Calculated properties

Q: What does PET-OMAD-S (machine-learned potential) give for Li2IBr (P4/mmm, No. 123) (remark: doubtful: the cell and its end members may not have kept one structure)?
A: The formation energy referenced to the Fm-3m phases of LiBr and LiI is 26.20 meV/atom.

Q: What does vdW-DF give for Li4IBr3 (Pm-3m, No. 221) (remark: doubtful: it includes the strain energy of another functional's geometry)?
A: The formation energy referenced to the Fm-3m phases of LiBr and LiI is 19.27 meV/atom.